| crystal | space group | system | functional | result | expt. |
|---|---|---|---|---|---|
| alpha-strontium disilicide | - | - | optB88-vdW | lowest Γ-point phonon frequency excluding acoustic modes (imaginary reported as negative) 54.42 1/cm | - |
| frankdicksonite (barium difluoride) | - | - | PET-OMat-S (machine-learned potential) | lowest Γ-point phonon frequency excluding acoustic modes (imaginary reported as negative) 171.9 1/cm; lattice thermal conductivity at room temperature, averaged over x, y and z 5.163 W/m-K; κ_l,avg (300 K, no isotope scattering) 5.173 W/m-K | thermal conductivity = 0.109 W/(cm K) (single crystal, 305 K) |
| Al2 Ru1 Ta1 | I4/mmm | on the lattice of TiTaAl2 | PET-OMAD-S (machine-learned potential) | lowest Γ-point phonon frequency excluding acoustic modes (imaginary reported as negative) 61.32 1/cm | - |
| YInN2 | P4/nmm | +1.5% biaxial strain in the (001) plane | DFT-PBE | lowest Γ-point phonon frequency excluding acoustic modes (imaginary reported as negative) 56.18 1/cm | - |